DFT results

Pd7Ga3 alloyed with Ni at 7 of 14 Pd positions and Bi at 3 of 6 Ga positions
functional: r2SCAN meta-GGA
remark: it fails the test of stability
relative volume change upon formation from the pure elements: -14.9 %
enthalpy of formation: -0.155 eV/atom
energy above competing phases: 0.19 eV/atom

Ni3In with Pt on 2 of 18 Ni sites and Sn on 2 of 6 In sites
functional: r2SCAN meta-GGA
relative volume change upon formation from the pure elements: -12.6 %
enthalpy of formation: -0.142 eV/atom
energy above competing phases: 0.065 eV/atom

Cu7In3 with bismuth occupying 4 out of 12 indium sites
functional: r2SCAN meta-GGA
remark: it fails the test of stability
relative volume change upon formation from the pure elements: -10.17 %
enthalpy of formation: 0.0522 eV/atom
energy above competing phases: 0.0775 eV/atom

CuAl with Ni on 3 of 10 Cu sites
functional: r2SCAN meta-GGA
relative volume change upon formation from the pure elements: -1.59 %
enthalpy of formation: -0.369 eV/atom
energy above competing phases: 0.019 eV/atom

PdSn3 alloyed with Pt at 4 of 8 Pd positions and Zn at 12 of 24 Sn positions
functional: r2SCAN meta-GGA
remark: it fails the test of stability
relative volume change upon formation from the pure elements: 4.97 %
enthalpy of formation: -0.323 eV/atom
energy above competing phases: 0.027 eV/atom

NiAl3 with zinc occupying 3 out of 8 nickel sites
functional: r2SCAN meta-GGA
remark: it fails the test of stability
relative volume change upon formation from the pure elements: 1.13 %
enthalpy of formation: -0.205 eV/atom
energy above competing phases: 0.053 eV/atom

compound CoSn
functional: r2SCAN meta-GGA
relative volume change upon formation from the pure elements: -13.1 %
enthalpy of formation: -2.34 kJ/mol
energy above competing phases: -1.94 kJ/mol

AgAl with zinc occupying 5 out of 10 aluminum sites
functional: r2SCAN meta-GGA
relative volume change upon formation from the pure elements: -0.135 %
enthalpy of formation: -0.00163 eV/atom
energy above competing phases: 0.026 eV/atom

NiIn with Ag on 6 of 12 Ni sites and Zn on 4 of 12 In sites
functional: r2SCAN meta-GGA
remark: it fails the test of stability
relative volume change upon formation from the pure elements: 1.16 %
enthalpy of formation: -0.0620 eV/atom
energy above competing phases: 0.1008 eV/atom

Co2Al9 alloyed with Fe at 1 of 4 Co positions and Pb at 1 of 18 Al positions
functional: r2SCAN meta-GGA
remark: it fails the test of stability
relative volume change upon formation from the pure elements: -3.08 %
enthalpy of formation: -0.190 eV/atom
energy above competing phases: 0.064 eV/atom

NiSb alloyed with Pd at 2 of 10 Ni positions and Sn at 1 of 10 Sb positions
functional: r2SCAN meta-GGA
relative volume change upon formation from the pure elements: -16.4 %
enthalpy of formation: -0.290 eV/atom
energy above competing phases: 0.015 eV/atom

Cu9Al4 with silver occupying 18 out of 36 copper sites
functional: r2SCAN meta-GGA
relative volume change upon formation from the pure elements: -2.51 %
enthalpy of formation: -0.115 eV/atom
energy above competing phases: 0.040 eV/atom

AuSn with platinum occupying 5 out of 10 gold sites
functional: r2SCAN meta-GGA
relative volume change upon formation from the pure elements: -2.27 %
enthalpy of formation: -0.420 eV/atom
energy above competing phases: 0.011 eV/atom

NiSb2 alloyed with Pt at 1 of 8 Ni positions and Bi at 5 of 16 Sb positions
functional: r2SCAN meta-GGA
remark: it fails the test of stability
relative volume change upon formation from the pure elements: -13.6 %
enthalpy of formation: -0.164 eV/atom
energy above competing phases: 0.057 eV/atom

FeSn with zinc occupying 4 out of 12 tin sites
functional: r2SCAN meta-GGA
relative volume change upon formation from the pure elements: -1.85 %
enthalpy of formation: 0.0361 eV/atom
energy above competing phases: 0.037 eV/atom

Ni3Sn4 with Pd on 2 of 9 Ni sites and Al on 2 of 12 Sn sites
functional: r2SCAN meta-GGA
remark: it fails the test of stability
relative volume change upon formation from the pure elements: -9.21 %
enthalpy of formation: -0.326 eV/atom
energy above competing phases: 0.056 eV/atom

Au5Sn alloyed with Pt at 6 of 20 Au positions and Zn at 2 of 4 Sn positions
functional: r2SCAN meta-GGA
remark: it fails the test of stability
relative volume change upon formation from the pure elements: -2.20 %
enthalpy of formation: -0.104 eV/atom
energy above competing phases: 0.12 eV/atom

Ag3Sn with gallium occupying 1 out of 6 tin sites
functional: r2SCAN meta-GGA
relative volume change upon formation from the pure elements: -5.09 %
enthalpy of formation: -0.00703 eV/atom
energy above competing phases: 0.0055 eV/atom

AuAl alloyed with Fe at 1 of 12 Au positions and Ga at 1 of 12 Al positions
functional: r2SCAN meta-GGA
relative volume change upon formation from the pure elements: 2.03 %
enthalpy of formation: -0.349 eV/atom
energy above competing phases: 0.036 eV/atom

Cu3Sn alloyed with Fe at 6 of 30 Cu positions and Sb at 1 of 10 Sn positions
functional: r2SCAN meta-GGA
relative volume change upon formation from the pure elements: -9.82 %
enthalpy of formation: 0.0269 eV/atom
energy above competing phases: 0.0503 eV/atom

PdSn2 with aluminum occupying 3 out of 16 tin sites
functional: r2SCAN meta-GGA
relative volume change upon formation from the pure elements: -5.46 %
enthalpy of formation: -0.4462 eV/atom
energy above competing phases: 0.0493 eV/atom

Cu9Al4 with zinc occupying 6 out of 16 aluminum sites
functional: r2SCAN meta-GGA
relative volume change upon formation from the pure elements: -2.80 %
enthalpy of formation: -0.165 eV/atom
energy above competing phases: 0.016 eV/atom

Fe3Sn2 with nickel occupying 6 out of 12 iron sites
functional: r2SCAN meta-GGA
remark: it fails the test of stability
relative volume change upon formation from the pure elements: -9.79 %
enthalpy of formation: -0.0889 eV/atom
energy above competing phases: 0.083 eV/atom

NiSb alloyed with Ag at 5 of 10 Ni positions and Ga at 5 of 10 Sb positions
functional: r2SCAN meta-GGA
remark: it fails the test of stability
relative volume change upon formation from the pure elements: -6.90 %
enthalpy of formation: -0.1108 eV/atom
energy above competing phases: 0.1214 eV/atom